{"formula": "orthorhombic Co4NiPt3", "sg": "Immm", "xc": "r²SCAN with spin–orbit coupling", "μ₀M_spin [T]": 1.12}
{"formula": "Cs2TlVF6", "sg": "R-3m", "xc": "r²SCAN with spin–orbit coupling", "μ₀M_spin [T]": 0.12}
{"formula": "cubic Ni6GaGe", "sg": "Fm-3m", "xc": "r²SCAN with spin–orbit coupling", "μ₀M_spin [T]": 0.17}
{"formula": "Co6GeSi", "sg": "P4/mmm", "xc": "r²SCAN with spin–orbit coupling", "μ₀M_spin [T]": 1.29}
{"formula": "HfMo3Fe8", "sg": "P3m1", "xc": "r²SCAN with spin–orbit coupling", "μ₀M_spin [T]": 1.49}
{"formula": "tetragonal NiPdPtCu", "sg": "P4mm", "xc": "r²SCAN with spin–orbit coupling", "μ₀M_spin [T]": 0.34}
{"formula": "monoclinic Co2VSe4", "sg": "C2/m", "xc": "r²SCAN with spin–orbit coupling", "μ₀M_spin [T]": 0.28}
{"formula": "tetragonal Zr6CoCu", "sg": "I4/mmm", "xc": "r²SCAN with spin–orbit coupling", "μ₀M_spin [T]": 0.08}
{"formula": "tetragonal CaVRh2", "sg": "P4/mmm", "xc": "r²SCAN with spin–orbit coupling", "μ₀M_spin [T]": 0.14}
{"formula": "rhombohedral Hf3Fe8Ga", "sg": "R3m", "xc": "r²SCAN with spin–orbit coupling", "μ₀M_spin [T]": 1.07}
{"formula": "VNi3Rh", "sg": "Cm", "xc": "r²SCAN with spin–orbit coupling", "μ₀M_spin [T]": 0.33}
{"formula": "Y2MnCoSi2", "sg": "P-4m2", "xc": "r²SCAN with spin–orbit coupling", "μ₀M_spin [T]": 0.27}
{"formula": "cubic Ti3Sn", "sg": "Pm-3m", "xc": "r²SCAN with spin–orbit coupling", "μ₀M_spin [T]": 0.63}
{"formula": "tetragonal SrCo4Zn8", "sg": "I4/mmm", "xc": "r²SCAN with spin–orbit coupling", "μ₀M_spin [T]": 0.33}
{"formula": "Ni5Pt6Ge", "sg": "Immm", "xc": "r²SCAN with spin–orbit coupling", "μ₀M_spin [T]": 0.43}
{"formula": "Mn5Ge3B", "sg": "P63/mcm", "xc": "r²SCAN with spin–orbit coupling", "μ₀M_spin [T]": 1.37}